First-principles data

* monoclinic Ir₃PtSiGe₃ (space group Pm, no. 6): SevenNet-l3i5 (machine-learned potential) unit-cell volume (8 atoms) 126.6 Å³, volume per atom 15.83 Å³
* L21 InCu₂Ce: r2SCAN unit-cell volume (Z = 4) 306.6 Å³
* pyrite NaO₂: r2SCAN unit-cell volume (12 atoms) 155.9 Å³
* rhombohedral InScMgSiO₆ (space group R3, no. 146): BEEF-vdW unit-cell volume (hexagonal axes) 318.0 Å³, number of formula units Z 3, volume per atom 10.60 Å³
* Fr2AgScCl6 (space group Fm-3m): r2SCAN+rVV10 unit-cell volume 1137 Å³, number of formula units Z 4, volume per atom 28.43 Å³
* tetragonal AlCuCr (space group I4mm, no. 107): PBEsol (remark: not the ground state; doubtful) unit-cell volume (Z = 2) 73.60 Å³
* Pt3TiNi2Al9 (space group R3): PBEsol unit-cell volume (hexagonal axes) 702.7 Å³, number of formula units Z 3
* 10H-SiC (space group P3m1, no. 156): PBEsol unit-cell volume 206.7 Å³, number of formula units Z 10
* tetragonal CaC₂: PET-MAD-S 1.6 (machine-learned potential) unit-cell volume 97.34 Å³, number of formula units Z 2, volume per atom 16.22 Å³
* Hf4AuC2P (space group P-6m2): PBEsol unit-cell volume 123.2 Å³, number of formula units Z 1
* monoclinic PtB (space group C2/m, no. 12): PET-OMat-S (machine-learned potential) unit-cell volume 94.85 Å³, number of atoms in the cell 8
* tetragonal Ni₁₂Fe₃V (space group P4/mmm, no. 123): r2SCAN unit-cell volume (16 atoms) 173.8 Å³, volume per atom 10.86 Å³
* orthorhombic MnNa₂Te₂ (space group Ibam, no. 72): r2SCAN unit-cell volume 588.2 Å³, number of formula units Z 4
* rhombohedral Bi₂SrS₄ (space group R3m, no. 160): rev-vdW-DF2 unit-cell volume (hexagonal axes) 548.3 Å³, number of formula units Z 3
* cubic FeTiSr₂O₆ (space group Fm3̄m, no. 225): r2SCAN unit-cell volume 464.3 Å³, number of formula units Z 4, volume per atom 11.61 Å³
* tetragonal Ni₂B (space group I4/mcm, no. 140): CHGNet 0.3.0 (machine-learned potential) unit-cell volume 104.9 Å³, number of atoms in the cell 12, volume per atom 8.741 Å³
* orthorhombic AuSrAs (space group Cmcm, no. 63): PBEsol unit-cell volume (12 atoms) 288.5 Å³
* triclinic K₂Ni(H₂P₂O₇)₂·2H₂O (space group P1̄, no. 2): r2SCAN+U unit-cell volume (Z = 1) 352.8 Å³
* trigonal In₂NP (space group P3m1, no. 156): r2SCAN unit-cell volume (Z = 1) 81.56 Å³, volume per atom 20.39 Å³
* tetragonal ZnPdPtZr (space group I4̄m2, no. 119): BLYP unit-cell volume (8 atoms) 139.9 Å³
* monoclinic ScRb₂F₅ (space group C2/m, no. 12): r2SCAN unit-cell volume (Z = 4) 553.9 Å³
* orthorhombic AgLaCaS₃ (space group Pnma, no. 62): r2SCAN unit-cell volume 554.4 Å³, number of atoms in the cell 24
* orthorhombic Bi₃Ni₃Ti₂K (space group Imm2, no. 44): r2SCAN unit-cell volume (Z = 2) 365.4 Å³, volume per atom 20.30 Å³
* orthorhombic CuV₃ (space group Cmmm, no. 65): PBEsol unit-cell volume 100.0 Å³, number of atoms in the cell 8